{"compound": "Ce2CuAuO2S2", "space_group": "P21/m", "method": "DFT (r2SCAN)", "mean density of states in a window of roughly ±0.4 eV centred on EF [states/eV per atom]": 0.813, "near-EF spin polarization [%]": 72.58, "largest local magnetic moment (spin contribution) [μB]": 0.681}
{"compound": "MoNi5", "space_group": "F-43m", "system": "Re substituting for Mo, 1 in 4", "method": "hybrid DFT (HSE06)", "mean density of states in a window of roughly ±0.4 eV centred on EF [states/eV per atom]": 0.701}
{"compound": "YAg9Bi2", "space_group": "C2/m", "system": "neutral Y_Ag (site 1 of 3), 36-atom supercell", "method": "hybrid DFT (HSE06)", "mean density of states in a window of roughly ±0.4 eV centred on EF [states/eV per atom]": 0.383}
{"compound": "PtV", "space_group": "P4/mmm", "system": "fixed PtMn cell", "method": "LAK", "remark": "doubtful: it relaxed to a cell whose proportions differ from the given one's by over 8%", "mean density of states in a window of roughly ±0.4 eV centred on EF [states/eV per atom]": 1.345}
{"compound": "CoAuCu4Sn6", "space_group": "P-3m1", "method": "DFT-LDA", "mean density of states in a window of roughly ±0.4 eV centred on EF [states/eV per atom]": 0.448}
{"compound": "PuPb2", "space_group": "I41/amd", "system": "neutral C interstitial, 24-atom cell", "method": "SOGGA11", "mean density of states in a window of roughly ±0.4 eV centred on EF [states/eV per atom]": 2.203, "near-EF spin polarization [%]": 75.08, "total spin moment ms of the cell [μB]": 42.33, "largest local magnetic moment (spin contribution) [μB]": 5.291}
{"compound": "AuSbTe2", "space_group": "Cmmm", "system": "neutral Te_Sb, 32-atom supercell", "method": "MVS", "mean density of states in a window of roughly ±0.4 eV centred on EF [states/eV per atom]": 0.415}
{"compound": "Ta3WS6Te2", "space_group": "P1", "method": "rVV10", "mean density of states in a window of roughly ±0.4 eV centred on EF [states/eV per atom]": 0.532}
{"compound": "AuAgIn4", "space_group": "P4/mmm", "method": "r2SCAN+SOC", "mean density of states in a window of roughly ±0.4 eV centred on EF [states/eV per atom]": 0.319}
{"compound": "Ti4WV3C4", "space_group": "R3m", "method": "AM05", "mean density of states in a window of roughly ±0.4 eV centred on EF [states/eV per atom]": 0.865}
{"compound": "ScZnGa5", "space_group": "P4/mmm", "system": "neutral Ga_Zn, 28-atom supercell", "method": "hybrid DFT (HSE06)", "mean density of states in a window of roughly ±0.4 eV centred on EF [states/eV per atom]": 0.306}
{"compound": "SnSi7", "space_group": "P21/m", "system": "Al_Sn, site fraction 1/8", "method": "DFT (PBEsol)", "mean density of states in a window of roughly ±0.4 eV centred on EF [states/eV per atom]": 0.142}
{"compound": "Pt5PbSi", "space_group": "P4/mmm", "system": "As_Si, site fraction 1/4", "method": "DFT (PBEsol)", "mean density of states in a window of roughly ±0.4 eV centred on EF [states/eV per atom]": 0.253}
{"compound": "HfTaMn2", "space_group": "P4/mmm", "method": "SCAN", "mean density of states in a window of roughly ±0.4 eV centred on EF [states/eV per atom]": 0.672, "near-EF spin polarization [%]": -46.56, "largest local magnetic moment (spin contribution) [μB]": 0.376}
{"compound": "CsCl-type IrAl", "method": "optB86b-vdW", "remark": "doubtful: the average over energy may be far from the value at the Fermi level itself, and can even change the other way", "mean density of states in a window of roughly ±0.4 eV centred on EF [states/eV per atom]": 0.378}
{"compound": "FeRuGa", "space_group": "Cm", "method": "optPBE-vdW", "remark": "not the ground state", "mean density of states in a window of roughly ±0.4 eV centred on EF [states/eV per atom]": 0.881, "near-EF spin polarization [%]": 1.65, "largest local magnetic moment (spin contribution) [μB]": 2.242}